r2SCAN+rVV10 run on CaCl6LaNa [P-31c] finished: E_above_hull = 74 meV atom⁻¹, E_coh per atom = 4.33 eV/atom, ρ_calc = 2.68 g cm⁻³